DFT results

SevenNet-0 (machine-learned potential) gives InAl3O6 (Pm) a cell volume V of 111.5 Å³ and a number of formula units Z of 1.

r²SCAN gives Sr6Bi3IBr2 (C2/m) a unit-cell volume (Z = 2) of 940.8 Å³.

r²SCAN predicts that CaSc4O6 (Cmcm) has a cell volume (Z = 4) of 510.4 Å³.

PBEsol predicts that trigonal CdZnO$_{2}$ (P3m1) has a volume of the conventional unit cell of 55.20 Å³ and a number of formula units Z of 1.

r²SCAN predicts that orthorhombic RbTiCdAs$_{2}$ (Cmmm) has a cell volume of 1126 Å³, a number of formula units Z of 8 and a volume per atom of 28.14 Å³.

r²SCAN predicts that cubic sodium metaniobate has a unit cell volume (Z = 1) of 61.46 Å³.

r²SCAN gives tetragonal FeCu$_{4}$Se$_{4}$ (I-42m) a cell volume V of 345.3 Å³, a number of atoms in the cell of 18 and a volume per atom of 19.18 Å³.

MS1 gives zinc-blende mercury(II) selenide (F-43m) a unit cell volume of 235.7 Å³ and a number of formula units Z of 4.

r²SCAN+rVV10 gives monoclinic Se$_{4}$S$_{4}$ (tetraselenium tetrasulfide) (P2/c) a conventional cell volume of 893.4 Å³ and a number of formula units Z of 4.

PBE gives rhombohedral SmSI (R-3m) a volume of the unit cell (hexagonal axes) of 652.5 Å³ and a number of formula units Z of 6.

PBEsol gives rhombohedral Ca$_{2}$AgZn$_{3}$ (R-3m) a volume of the conventional unit cell (hexagonal axes, 18 atoms) of 352.4 Å³ and a volume per atom of 19.58 Å³.

CHGNet 0.3.0 (machine-learned potential) predicts that trigonal BaAlGeH (P3m1) has a conventional cell volume (4 atoms) of 87.97 Å³.

r²SCAN predicts that orthorhombic La$_{3}$Mg$_{4}$Rh$_{4}$ (Immm) has a unit-cell volume (22 atoms) of 475.0 Å³.

EAM (force field) predicts that orthorhombic TiW (Pmmn) (remark: doubtful: it relaxed to a cell whose proportions differ from the given one's by over 8%) has a unit-cell volume (Z = 2) of 70.42 Å³ and a volume per atom of 17.60 Å³.

LAK gives tetragonal LiAlH$_{4}$ (lithium alanate) (I4$_{1}$/a) a cell volume V (24 atoms) of 224.9 Å³.

PBEsol predicts that rhombohedral Er$_{2}$Rh$_{3}$Si (R-3m) has a unit cell volume (hexagonal axes, 18 atoms) of 297.0 Å³.

PET-OMat-S (machine-learned potential) predicts that Sr2TeCl2 (P-3m1) has a conventional cell volume (Z = 1) of 163.8 Å³.

r²SCAN predicts that MoRh9 (P-6m2) has a volume of the conventional unit cell (Z = 1) of 139.4 Å³.

PBEsol gives trigonal InNi$_{8}$CuSn$_{2}$ (P3m1) a unit cell volume of 151.4 Å³ and a number of formula units Z of 1.

PBE predicts that orthorhombic In$_{4}$AsN$_{2}$Sb (Pmm2) has a unit cell volume of 185.7 Å³, a number of atoms in the cell of 8 and a volume per atom of 23.21 Å³.

LDA predicts that rhombohedral ordered Sn$_{0.5}$Ge$_{0.5}$S$_{0.5}$Te$_{0.5}$ (R3m) has a conventional cell volume (hexagonal axes, 12 atoms) of 299.3 Å³.

r²SCAN predicts that GdCo2Ni4Si4 (Amm2) has a unit-cell volume (22 atoms) of 272.1 Å³.

PET-OMat-S (machine-learned potential) predicts that beta-chromium heminitride (P-31m) has a volume of the unit cell of 86.50 Å³ and a number of formula units Z of 3.

r²SCAN+U predicts that monoclinic CsNiO$_{2}$ (C2/c) has a conventional cell volume (Z = 4) of 325.8 Å³ and a volume per atom of 20.36 Å³.